First-principles data

According to HSE, Ba$_3$SeS$_2$ (Immm, No. 71) has an ion-clamped dielectric constant of 4.42, a refractive index (RI) of 2.10, a birefringence magnitude of 0.002, a normal-incidence reflectance below the band gap of 0.126 and an α$_e$ of 25.8 Å³ per formula unit.